compound  space group  theory  result
Rb2NaKH4  Cmmm  rev-vdW-DF2  unit-cell volume 351.5 Å³; number of formula units Z 2; volume per atom 21.97 Å³
(H3O)CaF3  R3c  PBE  unit-cell volume (hexagonal axes, Z = 6) 501.6 Å³; volume per atom 10.45 Å³
HfSi5N8  I-4  PBEsol  unit-cell volume (28 atoms) 292.6 Å³; volume per atom 10.45 Å³
Rb4HgP2  R-3m  PBEsol  unit-cell volume (hexagonal axes) 817.0 Å³; number of atoms in the cell 21
TiCrAs2  P-3m1  r2SCAN  unit-cell volume 68.20 Å³; number of atoms in the cell 4; volume per atom 17.05 Å³
W3SnSe5Te3  Pm  PBE+D3(BJ)  unit-cell volume 277.7 Å³; number of formula units Z 1; volume per atom 23.14 Å³
KCoSbO4  R-3  PBE+U  unit-cell volume (hexagonal axes, 42 atoms) 728.3 Å³
C14H10N2O6V  P-1  r2SCAN+rVV10  unit-cell volume (66 atoms) 663.3 Å³
Ga2TeSe  R3m  r2SCAN+D3(BJ)  unit-cell volume (hexagonal axes) 329.3 Å³; number of formula units Z 3
CsPbCl3  R-3c  PET-MAD-S 1.6 (machine-learned potential)  unit-cell volume (hexagonal axes, Z = 6) 1073 Å³
Ni(OH)2  P-3m1  r2SCAN+U+rVV10  unit-cell volume 37.80 Å³; number of atoms in the cell 5; volume per atom 7.560 Å³
Fr2AgBiBr3Cl3  Fmm2  PET-MAD-S 1.6 (machine-learned potential)  unit-cell volume 1357 Å³; number of formula units Z 4